First-principles data

formula & symmetry & case & functional & result \\
\hline
trigonal Sc4TiMnNi6 & P-3m1 & - & r2SCAN & volume 15 Å³/atom \\
FrK2CrO4 & I-42m & - & r2SCAN+U & sizes of spin moments (with spin-orbit coupling, Cr) 0.78 μB; net spin moment (with spin-orbit coupling) 1.00 μB per formula unit \\
rhombohedral TiSe2 & R-3m & - & r2SCAN+rVV10 & daylight through a 10 nm film 62 %; width of hyperbolic range 0.02 eV; mean interband ε2 from 800 to 2500 nm 13 \\
orthorhombic Cs2Pd3Se4 & Fmmm & - & HISS & theoretical band gap 2.2 eV \\
MgHg2S3 & Cc & - & PBEsol & lowest optical phonon at the zone centre (negative if imaginary) 23.38 cm⁻¹ \\
orthorhombic CsCeSiS4(010) surface & Pnma & top layer a half-occupied layer of S, then CsCeSiS2 & r2SCAN+rVV10 & outer atoms move out from slab middle (S) -0.11 Å \\
orthorhombic LaBi2Se(010) surface & Cmcm & - & rev-vdW-DF2 & work function 4.6 eV \\
tetragonal Au5InGa & P4/mmm & - & r2SCAN & states at Fermi level with spin-orbit coupling 0.31 per eV per atom \\
triclinic ordered Ge0.4375Si0.5625 & P1 & - & r2SCAN shifted to the HSE06 gap & theoretical onset above band gap 1.30 eV; onset of direct absorption at 10 per μm 2.71 eV; direct absorption at 589 nm 0.49 per μm; efficiency of an ideal solar cell 0.5 μm thick by direct absorption 9.3 % \\
SnTa2O6 & C2/c & - & r2SCAN & field gradient Vzz (Sn) -20.6 ×10²¹ V/m²; field gradient's asymmetry (Sn) 0.25; field gradient Vzz (Ta) 10.6 ×10²¹ V/m²; field gradient's asymmetry (Ta) 0.41; quadrupole coupling size (Ta) 809 MHz; highest NQR line (Ta) 170 MHz \\
BaPdPtIn2 & P4/nmm & (101) surface & r2SCAN & surface energy 0.8 J/m2 \\
MgHg2Zn2Te5 & R3m & - & r2SCAN+D3(BJ) & volume 32 Å³/atom \\